| compound | symmetry | functional | volume [Å³ per atom] |
|---|---|---|---|
| Zr$_3$O$_5$ | C2/c, no. 15 | r2SCAN meta-GGA | 13.2 |
| Mo2Al3Si | P3112 | r2SCAN meta-GGA | 14.6 |